First-principles data

Crystal  Symmetry  Case  Theory  net spin moment [μB/atom]
GeMn<sub>2</sub>V  #225  -  r2SCAN meta-GGA  1.2
CrLiMnO<sub>4</sub>  #74  -  r2SCAN+U  0.0
ScFeC2  Amm2  +1.6% biaxial strain in the (001) plane  DFT (PBEsol)  0.2
Co<sub>4</sub>Ni  #71  -  GAM  1.5
Ag<sub>2</sub>As<sub>4</sub>Fe<sub>3</sub>Hf  #6  -  r2SCAN+rVV10  0.0
HfZr  #166  -  r2SCAN+D4  0.0
Ac3N2  Fddd  -  r2SCAN+D4  0.2
Al<sub>2</sub>Fe<sub>8</sub>Si(100)  #12  5.0 Å film  r2SCAN meta-GGA  1.9
CoRu<sub>3</sub>Sc<sub>2</sub>  #166  +2% uniaxial strain along [0001], other dimensions held  r2SCAN meta-GGA  0.1
Nb3AlC2  P63/mmc  -  r2SCAN+rVV10  0.0
La<sub>3</sub>O<sub>10</sub>Re<sub>2</sub>  #12  -  r2SCAN meta-GGA  0.0
Rb3MoF7  Cm  -  r2SCAN+U  0.2
C<sub>7</sub>K<sub>2</sub>N  #156  -  r2SCAN meta-GGA  0.0
PaAsTe  I4/mmm  -  r2SCAN+rVV10  0.0
CdCl<sub>9</sub>Cs<sub>3</sub>Mn<sub>2</sub>  #164  -  r2SCAN+U+rVV10  0.0
BaAcGe₃  I4̄2d, no. 122  -  HSE06 hybrid DFT  0.0
CoNiO<sub>6</sub>Sr<sub>2</sub>  #139  -  r2SCAN+U  0.3
MnFe3Si4  R3  -  r2SCAN meta-GGA  0.6
In3SnO6  R3  -  r2SCAN+rVV10  0.0
Be<sub>10</sub>N<sub>2</sub>O<sub>7</sub>  #160  -  r2SCAN meta-GGA  0.0
EuI<sub>4</sub>Yb  #10  -  r2SCAN+rVV10  1.2
K<sub>4</sub>Np<sub>3</sub>O<sub>12</sub>Sc  #12  -  r2SCAN+U  0.1
AsSn<sub>2</sub>Te  #166  -  rev-vdW-DF2  0.0
Ba<sub>4</sub>Ir<sub>3</sub>LaO<sub>12</sub>  #12  -  r2SCAN meta-GGA  0.0